Computed values

At the r²SCAN+rVV10 with HSE06 band edges level, the point defect N_S in triclinic ordered GeSe0.875S0.125 (P-1) (in the growth regime where the defect forms most readily) (remark: further charges may be stable) shows a formation energy with Fermi level at valence band top (charge +1) of 2.50 eV, a formation energy with Fermi level at valence band top (charge 0) of 2.30 eV and a formation energy with Fermi level at valence band top (charge -1) of 2.48 eV.

According to r2SCAN, MgScCu2 (Fm-3m) has a volume of 16 Å³/atom.

According to r²SCAN+rVV10, CsGd2CuSeS3 (Cmcm) has a nearest neighbours (Cu–S) of 2.33 Å, a nearest neighbours (Gd–S) of 2.71 Å, a nearest neighbours (Gd–Se) of 2.97 Å and a nearest neighbours (Cs–S) of 3.37 Å.

According to r²SCAN+rVV10, GeO2 (110) [P4_2/mnm] with a Ga2O3 (100) [C2/m] overlayer has a work of separation of 0.631 J/m², a shortest distance across of 2.08 Å and an interface dipole of 0.953 eV.